Simulation summary

| compound | space group | method | result |
|---|---|---|---|
| V₂GeC | No. 194 | HSEsol | cell volume V 89.76 Å³; number of atoms in the cell 8; volume per atom 11.22 Å³ |
| Lu2Zr2O7 | C2/m | DFT-r2SCAN | cell volume V 346.7 Å³; number of formula units Z 2; volume per atom 15.76 Å³ |
| PbSnSSe | No. 10 | PET-OMat-S (machine-learned potential) | cell volume V (Z = 2) 220.2 Å³ |
| FeBr₂ (ferrous bromide) | No. 164 | vdW-DF-cx | cell volume V (Z = 1) 71.28 Å³ |